Simulation summary

We ran DFT (r2SCAN) on WRuIr2 in Cmcm and found that its unscreened Drude plasma energy is 4.87 eV, its minimum unscreened plasma energy over polarizations is 4.60 eV, its solar absorptance of an opaque sample is 39 %, its T_lum (film thickness 10 nm) is 10 %, its hyperbolic window width is 0.00 eV and its ⟨ε2^inter⟩ (800–2500 nm) is 34.

We ran DFT (r2SCAN) on HfZrIrPd in F-43m and found that its unscreened Drude plasma energy is 5.26 eV, its lowest plasmon excitation energy is 12.57 eV, its quasi-static Q_LSPR (−ε1/ε2) at 633 nm is 0.77, its solar absorptance of an opaque sample is 38 %, its T_lum (film thickness 10 nm) is 50 % and its ⟨ε2^inter⟩ (800–2500 nm) is 40.

When PdTbSb₂ in P4/nmm is calculated with DFT (r2SCAN), the unscreened Drude plasma energy is 4.61 eV, the minimum unscreened plasma energy over polarizations is 2.94 eV, the quasi-static Q_LSPR (−ε1/ε2) at 633 nm is 0.60, the solar absorptance of an opaque sample is 37 %, the T_lum (film thickness 10 nm) is 42 % and the ⟨ε2^inter⟩ (800–2500 nm) is 39.

We ran DFT (r2SCAN) on BiIn₂Pt₃ in Cmcm and found that its unscreened Drude plasma energy is 5.04 eV, its minimum unscreened plasma energy over polarizations is 4.60 eV, its lowest plasmon excitation energy is 12.12 eV, its quasi-static Q_LSPR (−ε1/ε2) at 633 nm is 0.50, its solar absorptance of an opaque sample is 34 % and its T_lum (film thickness 10 nm) is 30 %.

We ran DFT (r2SCAN) on Y₂NS in P6₃/mmc and found that its unscreened Drude plasma energy is 3.89 eV, its minimum unscreened plasma energy over polarizations is 1.98 eV, its lowest plasmon excitation energy is 14.51 eV, its solar absorptance of an opaque sample is 60 % and its hyperbolic window width is 0.53 eV.

We ran DFT (r2SCAN) on SnAuSe₂ in R3̄m and found that its unscreened Drude plasma energy is 5.55 eV, its minimum unscreened plasma energy over polarizations is 5.30 eV, its lowest plasmon excitation energy is 16.02 eV, its solar absorptance of an opaque sample is 44 %, its T_lum (film thickness 10 nm) is 22 % and its hyperbolic window width is 0.00 eV.

When PdZrHf₂ in P4/mmm is calculated with DFT (r2SCAN), the unscreened Drude plasma energy is 4.07 eV, the minimum unscreened plasma energy over polarizations is 3.83 eV, the lowest plasmon excitation energy is 15.56 eV, the quasi-static Q_LSPR (−ε1/ε2) at 633 nm is 0.46, the solar absorptance of an opaque sample is 36 % and the T_lum (film thickness 10 nm) is 22 %.

When NiAs-type NiBi in P63/mmc is calculated with DFT (r2SCAN), the unscreened Drude plasma energy is 6.42 eV, the minimum unscreened plasma energy over polarizations is 5.87 eV, the lowest plasmon excitation energy is 15.91 eV, the quasi-static Q_LSPR (−ε1/ε2) at 633 nm is 0.46, the solar absorptance of an opaque sample is 32 % and the T_lum (film thickness 10 nm) is 27 %.

We ran DFT (r2SCAN) on TaP₄ in C2/c and found that its unscreened Drude plasma energy is 3.73 eV, its minimum unscreened plasma energy over polarizations is 3.19 eV, its solar absorptance of an opaque sample is 54 %, its T_lum (film thickness 10 nm) is 31 %, its hyperbolic window width is 0.00 eV and its ⟨ε2^inter⟩ (800–2500 nm) is 15.

We ran r²SCAN+rVV10 on KCs₂Te₃ in Cmcm and found that its unscreened Drude plasma energy is 3.30 eV, its minimum unscreened plasma energy over polarizations is 0.10 eV, its lowest plasmon excitation energy is 2.37 eV, its width of the transparency window above the plasmon is 0.03 eV and its solar absorptance of an opaque sample is 66 %.

We ran DFT (r2SCAN) on Pt₄MgSr₂As₃ in P4̄m2 and found that its unscreened Drude plasma energy is 3.90 eV, its minimum unscreened plasma energy over polarizations is 3.48 eV, its lowest plasmon excitation energy is 14.01 eV, its quasi-static Q_LSPR (−ε1/ε2) at 633 nm is 0.14, its solar absorptance of an opaque sample is 48 % and its T_lum (film thickness 10 nm) is 39 %.

When In₃AgPtIrY₃ in P6̄ is calculated with DFT (r2SCAN), the unscreened Drude plasma energy is 3.75 eV, the minimum unscreened plasma energy over polarizations is 2.86 eV, the solar absorptance of an opaque sample is 43 %, the T_lum (film thickness 10 nm) is 24 % and the ⟨ε2^inter⟩ (800–2500 nm) is 27.

We ran DFT (r2SCAN) on IrFeMn₂ in I4̄m2 and found that its unscreened Drude plasma energy is 3.95 eV, its minimum unscreened plasma energy over polarizations is 3.55 eV, its lowest plasmon excitation energy is 20.73 eV, its solar absorptance of an opaque sample is 41 %, its T_lum (film thickness 10 nm) is 15 % and its hyperbolic window width is 0.00 eV.

When Ga₂IrSr₈ in C2/m is calculated with DFT (r2SCAN), the unscreened Drude plasma energy is 1.71 eV, the minimum unscreened plasma energy over polarizations is 1.34 eV, the lowest plasmon excitation energy is 9.52 eV, the quasi-static Q_LSPR (−ε1/ε2) at 633 nm is 0.19, the solar absorptance of an opaque sample is 48 % and the T_lum (film thickness 10 nm) is 35 %.

When NiRuIr in Ama2 is calculated with DFT (r2SCAN), the unscreened Drude plasma energy is 4.72 eV, the minimum unscreened plasma energy over polarizations is 3.94 eV, the quasi-static Q_LSPR (−ε1/ε2) at 633 nm is 0.40, the solar absorptance of an opaque sample is 27 %, the T_lum (film thickness 10 nm) is 10 % and the hyperbolic window width is 0.00 eV.

We ran DFT (r2SCAN) on CuRh₉Ti₂ in P4/mmm and found that its unscreened Drude plasma energy is 5.00 eV, its minimum unscreened plasma energy over polarizations is 4.28 eV, its lowest plasmon excitation energy is 9.68 eV, its quasi-static Q_LSPR (−ε1/ε2) at 633 nm is 0.43, its solar absorptance of an opaque sample is 28 % and its T_lum (film thickness 10 nm) is 11 %.